{"formula": "tetragonal IrPdPt2", "sg": "P4/mmm", "xc": "DFT-r2SCAN", "L* value": 90, "a*": 0.00, "CIELAB yellow-blue coordinate b*": 3, "colour coordinate C* (CIELAB)": 3}
{"formula": "cubic ScAgAuGa", "sg": "F-43m", "xc": "DFT-r2SCAN", "L* value": 82, "a*": 3, "CIELAB yellow-blue coordinate b*": 14, "colour coordinate C* (CIELAB)": 14}
{"formula": "ScNi4Al8", "sg": "I4/mmm", "xc": "DFT-r2SCAN", "L* value": 76, "a*": 1, "CIELAB yellow-blue coordinate b*": -1, "colour coordinate C* (CIELAB)": 1}
{"formula": "rhombohedral LaCuGaAl", "sg": "R3m", "xc": "DFT-r2SCAN", "L* value": 74, "a*": 0.00, "CIELAB yellow-blue coordinate b*": 3, "colour coordinate C* (CIELAB)": 3}
{"formula": "AgAu3Zn5", "sg": "P63/mcm", "xc": "DFT-r2SCAN", "L* value": 91, "a*": 0.00, "CIELAB yellow-blue coordinate b*": 2, "colour coordinate C* (CIELAB)": 2}
{"formula": "Sr2MgNi4Sn3", "sg": "P-4m2", "xc": "DFT-r2SCAN", "L* value": 78, "a*": 2, "CIELAB yellow-blue coordinate b*": 8, "colour coordinate C* (CIELAB)": 9}
{"formula": "monoclinic La2RuAgGa", "sg": "P21/m", "xc": "DFT-r2SCAN", "L* value": 80, "a*": 1, "CIELAB yellow-blue coordinate b*": 2, "colour coordinate C* (CIELAB)": 3}
{"formula": "hexagonal Ti4AlSnN2", "sg": "P-6m2", "xc": "DFT-r2SCAN", "L* value": 77, "a*": -2, "CIELAB yellow-blue coordinate b*": 2, "colour coordinate C* (CIELAB)": 2}
{"formula": "tetragonal BaAg8Zn4", "sg": "I4/mmm", "xc": "DFT-r2SCAN", "L* value": 91, "a*": 0.00, "CIELAB yellow-blue coordinate b*": 4, "colour coordinate C* (CIELAB)": 4}
{"formula": "orthorhombic Li5URh6", "sg": "Cmmm", "xc": "DFT-r2SCAN", "L* value": 81, "a*": 1, "CIELAB yellow-blue coordinate b*": 2, "colour coordinate C* (CIELAB)": 3}
{"formula": "Hf4NbC5", "sg": "R-3m", "xc": "DFT-r2SCAN", "L* value": 70, "a*": 0.00, "CIELAB yellow-blue coordinate b*": 3, "colour coordinate C* (CIELAB)": 3}
{"formula": "3R-calcium digermanide", "xc": "DFT-r2SCAN", "L* value": 74, "a*": 0.00, "CIELAB yellow-blue coordinate b*": -6, "colour coordinate C* (CIELAB)": 6}